Simulation summary

Task: estimate the BEEF-vdW result for KI (Fm-3m).
Answer: formation energy -1.57 eV per atom
In experiments on KI (Fm-3m), the formation enthalpy is -327.9 kJ/mol (298 K).

Task: estimate the r²SCAN result for alpha-sodium trioxovanadate(V) (at a temperature of 300 K).
Answer: median speed (heat carriers along the best direction) 2.7 km/s

Task: estimate the r²SCAN result for the 99Ru Mössbauer resonance in Ru2YZr (P4/mmm).
Answer: isomer shift against Ru metal (Ru) -0.13 mm/s, quadrupole coupling (Ru) -0.07 mm/s, field gradient Vzz (Ru) -0.89 ×10²¹ V/m² and field gradient's asymmetry (Ru) 0.84

Task: estimate the r²SCAN+rVV10 shifted to the HSE06 gap result for C6H10MnN8O (P-1).
Answer: refractive index at long wavelengths 1.82, electronic permittivity 3.30, refractive index at 589 nm 1.88, birefringence at long wavelengths 0.329, birefringence at 589 nm 0.367 and onset of direct absorption at 1 per μm 2.66 eV

Task: estimate the PET-OMat-S (machine-learned potential) result for Zn5S3SeTe (R3m) (+3% biaxial strain in the (10-10) plane).
Answer: lowest optical phonon at the zone centre (negative if imaginary) 34.91 cm⁻¹

Task: estimate the HSE06, corrected for spin-orbit coupling result for Ag7P3PbS12 (P21/c) (remark: it relaxed far from the starting structure).
Answer: computed band gap 2.56 eV
Experiment gives Ag7P3PbS12 (monoclinic) a band gap of 2.09 eV.

Q: What does r²SCAN with HSE06 band edges give for vanadium substituting for tin in Ag2MgS4Sn (P-42m)?
A: The zero phonon line (electron capture at charge +1) is 0.95 eV, the relaxation energy (electron capture at charge +1) is 0.27 eV, the mean phonon energy (electron capture at charge +1) is 42 meV, the lower bound on the Huang Rhys factor (electron capture at charge +1) is 6.4, the classical barrier to nonradiative capture (electron capture at charge +1) is 0.43 eV and the emission peak if radiative (electron capture at charge +1) is 0.68 eV.

Task: estimate the r²SCAN result for O6Sr3Ta (C2/m).
Answer: resistivity times mean free path along worst axis 131 ×10⁻¹⁶ Ω m² and spin polarisation of current -100 %

Q: What does MACE-MPA-0 (machine-learned potential) give for O4Rb4Ru (C2/m)?
A: The volume is 22.4 Å³ per atom.

Task: estimate the BEEF-vdW result for a slab model of the (100) surface of AgCuW (thickness: approx. 11 Å).
Answer: density of states within about 0.2 eV of the Fermi level 0.628 states/eV per atom

Task: estimate the r²SCAN+rVV10 result for Fm-3m Au(111) on Fm-3m TiN(100), fit 2.
Answer: work of separation 1.62 J/m², shortest distance across 2.73 Å and contact potential 2.36 eV

Q: What does r²SCAN give for AsBaBiO6 (P312) (at a temperature of 300 K)?
A: The cubic forces at classical thermal displacements percent of harmonic is 14, the four phonon percent of heat carrying phonons scattering is 7 and the tunnelling percent of conductivity is 3.

Task: estimate the PBEsol result for α-quartz silicon dioxide.
Answer: lowest optical phonon at the zone centre (negative if imaginary) 119.4 cm⁻¹

Q: What does r²SCAN give for CaLaNi17 (R3m)?
A: The states at the Fermi level is 0.96 per eV per atom.

Task: estimate the r²SCAN result for CoGe3Zr (Pbcm).
Answer: electrons per atom (filled shells, Zr 4d) 3.2, band centre from the Fermi level (filled shells, Zr 4d) -2.41 eV, electrons per atom (filled shells, Co 3d) 8.0, band centre from the Fermi level (filled shells, Co 3d) -1.96 eV, electrons per atom (filled shells, Ge 4s) 1.4 and band centre from the Fermi level (filled shells, Ge 4s) -8.63 eV

Q: What does r²SCAN+U give for AgMo3O14P2 (P21/m)?
A: The effective density of valence states at 300 K is 2.5e+20 per cm³, the distance to the next valence band of its spin is 0.00 eV and the distance to the valence top of the other spin is 0.51 eV.